Computed values

When Li incorporated on the Ca sublattice (LiCa) in olivine-type Ca2SiSe4 (4c site (0.23, 0.25, 0.48)) is calculated with DD-RSH-CAM (remark: further charges may be stable), the transition level ε(1+/0) measured from the VBM is 0.38 eV, the transition level ε(1+/0) measured down from the CBM is 3.83 eV, the transition level ε(0/1−) measured from the VBM is 0.92 eV and the transition level ε(0/1−) measured down from the CBM is 3.29 eV.
We ran r2SCAN+rVV10 on Fd-3m Ti2C(111) on Fm-3m CaF2(111) and found that its shortest interatomic distance across the interface is 2.11 Å and its interface dipole potential is 3.09 eV.
We ran r²SCAN on LaAuS2 in R-3m and found that its theoretical widest band gap in the vicinity of the Fermi level is 2.525 eV and its theoretical HOMO-LUMO gap is 2.525 eV.
We ran r2SCAN with HSE06 band edges on the Cd self-interstitial (Cd_{i}) in rhombohedral CdCN2 in R-3m, rhombohedral (host decomposition products as atomic reservoirs) (remark: further charges may be stable) and found that its formation energy (charge +1, Fermi level at VBM) is 2.29 eV and its formation energy (charge 0, Fermi level at VBM) is 3.12 eV.
When tetragonal Ni2GaAl3 in P-4m2, tetragonal is calculated with r²SCAN, the principal EFG component V_zz at the Ni site is -0.03 ×10²¹ V/m², the principal EFG component V_zz at the Ga site is 0.37 ×10²¹ V/m², the η_Q(Ga) is 0.00, the Ga quadrupolar coupling magnitude is 1.53 MHz and the Ga NQR frequency ν_NQR (highest line) is 0.765 MHz.
When holes in SrZrWO6 in P-31c is calculated with HSE06 with spin–orbit coupling, the absolute Seebeck coefficient S(T = 900 K) at doping level N = 1e+18 cm⁻³ is 828 μV K⁻¹, the absolute Seebeck coefficient S(T = 900 K) at doping level N = 1e+19 cm⁻³ is 629 μV K⁻¹, the absolute Seebeck coefficient S(T = 900 K) at doping level N = 1e+20 cm⁻³ is 431 μV K⁻¹ and the absolute Seebeck coefficient S(T = 900 K) at doping level N = 1e+21 cm⁻³ is 234 μV K⁻¹.
When Co2MnSn in Fm-3m is calculated with r²SCAN, the shear elastic modulus is 92.1 GPa, the modulus of elasticity is 235 GPa, the Poisson's ratio is 0.27, the crystallographic density D_x is 9.19 g cm⁻³, the bulk modulus B is 173 GPa and the A^U is 0.70.
We ran r2SCAN+rVV10 on Sc (0001) on Ti2N (110) and found that its work of separation is 3.15 J/m², its interfacial work of adhesion (bounded above by 2γ of the metal) is 3.00 J/m², its angle of contact is 0 ° and its interfacial separation is 1.73 Å.
We ran r2SCAN and HSE06 on K2GdF5 in Pnma and found that its maximum polar-mode LO frequency ω_LO is 444 cm^-1.
We ran r²SCAN on Sn substituting for Sb (site 3 of 3) in Ga4AlAs2Sb3 in Cm (1 in 9) (remark: doubtful) and found that its c-axis lattice parameter is 10.34 Å.
When rhombohedral K3CrPu3S8 in R-3m, rhombohedral is calculated with r2SCAN+rVV10, the ΔE_f is -1.73 eV atom⁻¹.
When tetragonal Mn3Ni14Be8Si3 in P4/mmm, tetragonal is calculated with r²SCAN (remark: the magnetic order is undecided), the maximum magnetic moment on an individual atom is 3.51 μB, the spontaneous magnetization is 0.63 T, the abs(P(E_F)) is 11 % and the energy by which FM order is favored over the best competing order is 0.0 meV per magnetic atom.
When D022 NbAl3 is calculated with PBEsol, the density of states within about 0.4 eV of the Fermi energy is 0.176 states/eV per atom.
When Tl3DyBi2Se6 in C2/m is calculated with r2SCAN+rVV10 (remark: 4f levels left out), the E above hull is 3 meV atom⁻¹, the crystallographic density D_x is 7.91 g cm⁻³ and the heat of formation with spin-orbit effects included is -0.801 eV atom⁻¹.
When rhombohedral La3Pt8Au in R3m, rhombohedral is calculated with r²SCAN, the unscreened plasma frequency is 3.45 eV, the RMS Fermi velocity is 3.85 ×10⁵ m/s, the bulk resistivity × electron mean free path is 17.3 ×10⁻¹⁶ Ω m², the ω_p,min is 3.37 eV, the maximum plasma frequency is 3.49 eV and the resistivity–mean free path product along the best axis is 16.2 ×10⁻¹⁶ Ω m².
We ran HSE06 on C4H4Mo2N2O6 in Pbca and found that its theoretical E_g^dir is 2.13 eV and its theoretical band gap with SOC is 2.13 eV.